First-principles data

ordered GeS₀.₅Se₀.₅ (space group Pmc2₁, no. 26)
functional: rev-vdW-DF2
cell volume V (8 atoms): 177.5 Å³

AsB₄P₂Sb (space group Cm, no. 8)
functional: DFT (PBEsol)
unit cell volume: 215.3 Å³
number of formula units Z: 2

WC-type BRu
functional: AM05
volume of the unit cell (Z = 1): 19.68 Å³
volume per atom: 9.841 Å³

Al₈CaY (space group Cmmm, no. 65)
functional: DFT-LDA
cell volume V: 390.4 Å³
number of formula units Z: 2

AlAuMn₃O₈ (space group Cm, no. 8)
functional: DFT (PBEsol)
cell volume: 268.0 Å³
number of atoms in the cell: 26
volume per atom: 10.31 Å³

Al₃Ga₂O₈ (space group C2/m, no. 12)
functional: SevenNet-0 (machine-learned potential)
unit-cell volume (Z = 2): 262.9 Å³

ScAl2BO2 (space group P-3m1)
functional: DFT (r2SCAN)
unit-cell volume (Z = 1): 72.48 Å³

Ga5P4As (space group R3m)
functional: PET-MAD-S 1.6+D3(BJ) (machine-learned potential)
volume of the conventional unit cell (hexagonal axes): 611.8 Å³
number of formula units Z: 3
volume per atom: 20.39 Å³

Mn₃Si₂W₃ (space group R32, no. 155)
functional: AM05
cell volume (hexagonal axes, Z = 3): 301.5 Å³
volume per atom: 12.56 Å³

GaPtZn (space group P4₂/mmc, no. 131)
functional: DFT (r2SCAN)
conventional cell volume: 103.5 Å³
number of atoms in the cell: 6

Ca₇N₉V₃ (space group P2₁, no. 4)
functional: DFT (r2SCAN)
volume of the unit cell: 542.6 Å³
number of formula units Z: 2

TaSi5C3Ge3 (space group Cm)
functional: SevenNet-0 (machine-learned potential)
unit cell volume (24 atoms): 364.4 Å³